Simulation summary

Ba7CoV6O21Cl4 [Cmcm] by r²SCAN+U => density of states effective mass for electrons 7.9 m₀, effective density of states in the conduction band at 300 K 5.6e+20 per cm³, energy of the next same-spin conduction band above the lowest conduction band 0.00 eV, energy distance to the bottom of the conduction band of opposite spin 0.05 eV, m_h* 20 m₀, density of states effective mass of holes 7.3 m₀
CaB2C2 [I4/mcm] by r²SCAN with spin–orbit coupling (remark: The undoped crystal's own electrons and holes change the coefficient by 10 μV/K or more up to 10¹⁸ per cm³ at 600 K and up to 10¹⁹ at 900 K, and the second set's often at heavier doping and lower temperature too. Those values hang on the gap, and on giving electrons and holes the same relaxation time. r2SCAN usually makes a gap too narrow. HSE06 gives these bands a gap of 0.98 eV) => σ/τ at zero doping and T = 600 K 0.018 ×10¹⁸ per Ω m s, σ/τ at zero doping and T = 900 K 0.31 ×10¹⁸ per Ω m s
Cd4ZnTe5 [R3m], Te(Cd), Wyckoff 3a (0, 0, 0.2), at the chemical potential limit that most favors the defect by r²SCAN+rVV10 with HSE06 band edges => charge-state +2 formation energy (E_F at the VB maximum) 0.92 eV, charge-state +1 formation energy (E_F at the VB maximum) 1.06 eV, charge-state 0 formation energy (E_F at the VB maximum) 1.51 eV, charge-state -1 formation energy (E_F at the VB maximum) 2.58 eV, charge-state -2 formation energy (E_F at the VB maximum) 3.79 eV
Co3S4 [Fd-3m] by r2SCAN => occupation n_3d per Co atom 7.6, occupied Co 3d band centre relative to the VBM -2.00 eV, occupation n_3p per S atom 4.6, occupied S 3p band centre relative to the VBM -3.98 eV
Th2PtP2 [P6_3/mmc] by r2SCAN => bulk modulus B_0 141 GPa
Sr2Zn4AlSi3(001) [P-4m2], terminated by half a layer of Sr over Si by r2SCAN => workfunction 2.57 eV
BaPbF6 [R-3], S on F's site, in the growth that favours it most by r²SCAN with HSE06 band edges (remark: further charges may be stable) => charge-state +1 formation energy (E_F at the VB maximum) 4.69 eV, charge-state 0 formation energy (E_F at the VB maximum) 8.06 eV, charge-state -1 formation energy (E_F at the VB maximum) 12.17 eV
CaIn5O8 [F-43m] by r2SCAN => electrical resistivity of a square nanowire 8 nm wide at 300 K (r2SCAN, with any SOC correction) 193.3 μΩ·cm, Drude relaxation time at 300 K (r2SCAN, with any spin-orbit correction) 4.3 fs, phonon-limited resistivity at 77 K from the Ziman formula (r2SCAN, including any spin-orbit correction) 20.81 μΩ·cm, r2SCAN plasma energy including any spin-orbit correction 2.66 eV, temperature coefficient of resistivity (TCR) due to electron-phonon scattering at 300 K 0.379 % per K, maximum-to-minimum directional resistivity ratio from r2SCAN with any spin-orbit coupling correction 1.00
Ba2ZrO4 (001) (I4/mmm)/indium arsenide (110) (F-43m) interface, lattice match 3 by r²SCAN+rVV10 with HSE06 band edges => E_v(Ba2ZrO4) - E_v(InAs) -1.13 eV, E_c(Ba2ZrO4) - E_c(InAs) 3.19 eV
IrSe2F [C2/m], at a temperature of 600 K by r2SCAN => frequency below which phonons contribute 50% of κ_L in 100 nm grains 66 cm⁻¹, frequency below which phonons contribute 90% of κ_L in 100 nm grains 131 cm⁻¹
glassy arsenic-tellurium-sulfur (13 at.% As, 56 at.% Te and 31 at.% S) by r²SCAN+rVV10 (remark: a learned potential made the glass; this method failed its lab check; its conductivities tend to be low) => harmonic (Allen-Feldman) thermal conductivity at 600 K 0.141 W m⁻¹ K⁻¹
AgCuGa2Se4 [I-4], at a temperature of 300 K by r2SCAN => phonon frequency at which cumulative κ_lat reaches 50% of the total 24 cm⁻¹, phonon frequency at which cumulative κ_lat reaches 90% of the total 82 cm⁻¹